Simulation summary

Tl3Cr2ZrSe6 (space group C2/m) / r2SCAN+rVV10 / conventional cell volume: 583.7 Å³ / number of atoms in the cell: 24 / volume per atom: 24.32 Å³
PtPd4Bi (space group C2/m) / optB86b-vdW / conventional cell volume (Z = 2): 197.8 Å³
LuMgIn2 (space group Cmcm) / r2SCAN meta-GGA / conventional cell volume: 371.0 Å³ / number of formula units Z: 4
WMoTe4 (space group Pmn2_1) / PBE+D3(BJ) / conventional cell volume: 294.1 Å³ / number of formula units Z: 2
IrIn6 (space group P4/mmm) / r2SCAN+SOC / conventional cell volume (Z = 1): 168.4 Å³ / volume per atom: 24.05 Å³
ordered Mo0.5W0.5O3 (space group P4/n) / MS0 / conventional cell volume: 219.1 Å³ / number of atoms in the cell: 16
Li8Sb2S7 (space group P2) / r2SCAN meta-GGA / conventional cell volume: 363.5 Å³ / number of atoms in the cell: 17 / volume per atom: 21.38 Å³
Rb2AgBr7 (space group I4/mmm) / PET-MAD-S 1.6 (machine-learned potential) / conventional cell volume (Z = 2): 717.2 Å³ / volume per atom: 35.86 Å³
Ti5Pd (space group Cmmm) / DFT (PBEsol) / conventional cell volume (Z = 2): 191.5 Å³
KScTi2O6 (space group P4/mmm) / DFT (PBEsol) / conventional cell volume (Z = 1): 111.5 Å³ / volume per atom: 11.15 Å³
Ti2ZrNi (space group P4/mmm) / OFR2 / conventional cell volume (Z = 1): 65.14 Å³ / volume per atom: 16.28 Å³
LaGa2 (space group P6/mmm) / SevenNet-0 (machine-learned potential) / conventional cell volume: 72.28 Å³ / number of formula units Z: 1
NaAlSiSe4 (space group I-4) / r2SCAN meta-GGA / conventional cell volume (14 atoms): 368.2 Å³
Hf3ScGe4Sb4 (space group P-1) / PET-OMat-S (machine-learned potential) / conventional cell volume: 507.9 Å³ / number of formula units Z: 2
Ni6Si2As (space group P-62m) / r2SCAN meta-GGA / conventional cell volume: 100.3 Å³ / number of formula units Z: 1
RuPt4 (space group R-3m) / HSE06 hybrid DFT / conventional cell volume (hexagonal axes, Z = 3): 221.1 Å³ / volume per atom: 14.74 Å³
IrRu3 (space group Imm2) / DFT (PBEsol) / conventional cell volume (Z = 2): 107.9 Å³
Cd3Hg3S2Se4 (space group P1) / DFT (PBEsol) / conventional cell volume: 329.0 Å³ / number of atoms in the cell: 12
In2Se (space group P-3m1) / r2SCAN meta-GGA / conventional cell volume: 82.38 Å³ / number of atoms in the cell: 3
GeCr2SiTe6 (space group R3) / DFT-LDA / conventional cell volume (hexagonal axes, 30 atoms): 793.2 Å³
Cs2PoO3 (space group P-3) / r2SCAN+rVV10 / conventional cell volume (Z = 2): 310.2 Å³
Cd2GeSiAs4 (space group I-4) / HSE06+D3 / conventional cell volume: 377.6 Å³ / number of formula units Z: 2
PbMgZn2Te4 (space group R3m) / r2SCAN meta-GGA / conventional cell volume (hexagonal axes): 765.6 Å³ / number of atoms in the cell: 24 / volume per atom: 31.90 Å³
Zr3PdZn2 (space group P4/mmm) / r2SCAN meta-GGA / conventional cell volume: 110.4 Å³ / number of atoms in the cell: 6 / volume per atom: 18.40 Å³